Computed values

Calculations on Cu2CoSnS4 (I-42m) with rVV10 yield a conventional cell volume of 319.8 Å³ and a number of atoms in the cell of 16.
Calculations on SmZnSi (P4/nmm) with MACE-MPA-0 (machine-learned potential) yield a conventional cell volume (6 atoms) of 119.9 Å³.
With r2SCAN meta-GGA, we obtain for Hf3Ru2Ag (P4/mmm) a conventional cell volume of 106.8 Å³ and a number of atoms in the cell of 6.
With r2SCAN meta-GGA, we obtain for CrPd6Cu2 (C2/m) a conventional cell volume (18 atoms) of 254.3 Å³.